Simulation summary

CuH2Na (No. 122) by DFT-r2SCAN -> unit cell volume (16 atoms) 169.6 Å³
Be2H6Os (No. 225) by DFT-r2SCAN -> unit cell volume 225.7 Å³, number of formula units Z 4
HfSnS4 (Imma) by DFT-PBEsol -> volume of the unit cell 546.5 Å³, number of atoms in the cell 24
ordered Cs0.5K0.5ZnAs (No. 164) by BLYP -> cell volume V 183.8 Å³, number of atoms in the cell 6
As2Cd2Ra (No. 164) by PET-MAD-S 1.6 (machine-learned potential) -> conventional cell volume 145.7 Å³, number of formula units Z 1
Ag2GaSbSe4 (No. 39) by SevenNet-l3i5 (machine-learned potential) -> conventional cell volume 920.2 Å³, number of atoms in the cell 32
Cs2S4Sn2Sr (No. 12) by DFT-PBEsol -> unit cell volume (18 atoms) 559.9 Å³, volume per atom 31.11 Å³
ilmenite-type LiNbO3 (R-3) by DFT-PBEsol -> volume of the conventional unit cell (hexagonal axes, 30 atoms) 330.6 Å³